First-principles data

1. Ba2InO3F in P4/nmm, Ba on In's site: r²SCAN with HSE06 band edges (remark: further charges may be stable) number of unpaired spins in charge state 0 1, number of unpaired spins in charge state -1 0.00
2. rhombohedral LaAlO3 in R-3c, V_{Al}: r²SCAN with HSE06 band edges (remark: further charges may be stable) number of unpaired spins in charge state +3 0.00, number of unpaired spins in charge state +1 0.00, number of unpaired spins in charge state -2 1, number of unpaired spins in charge state -3 0.00